When the 119Sn Mössbauer spectrum of Ba2AgSn6 (P-3m1) is calculated with r2SCAN, the δ(Sn) relative to CaSnO₃ or SnO₂ is 2.41 mm/s, the Sn quadrupole splitting is -1.06 mm/s, the Vzz(Sn) is 11.7 ×10²¹ V/m² and the tin electric field gradient (EFG) asymmetry parameter is 0.77.
When the 119Sn Mössbauer spectrum of MgZr₂Sn (I4/mmm) is calculated with r2SCAN, the δ(Sn) relative to CaSnO₃ or SnO₂ is 1.55 mm/s, the Sn quadrupole splitting is 0.54 mm/s, the Vzz(Sn) is -6.53 ×10²¹ V/m² and the tin electric field gradient (EFG) asymmetry parameter is 0.00.
When the 119Sn Mössbauer spectrum of HgSn₂Br₆ (C2/m) is calculated with r²SCAN+rVV10, the δ(Sn) relative to CaSnO₃ or SnO₂ is 3.92 mm/s, the Sn quadrupole splitting is 0.62 mm/s, the Vzz(Sn) is -7.17 ×10²¹ V/m² and the tin electric field gradient (EFG) asymmetry parameter is 0.51.
We ran r2SCAN on the 119Sn Mössbauer spectrum of LaIrSn (P6̄2m) and found that its δ(Sn) relative to CaSnO₃ or SnO₂ is 1.76 mm/s, its Sn quadrupole splitting is 0.77 mm/s, its Vzz(Sn) is -9.21 ×10²¹ V/m² and its tin electric field gradient (EFG) asymmetry parameter is 0.16.